{"formula": "SnS", "sg": "P6_3/mmc, #194", "case": "at 1.5 GPa", "xc": "PET-MAD-S 1.6 (machine-learned potential)", "relative enthalpy (rocksalt structure taken as zero) [meV/atom]": 70.74}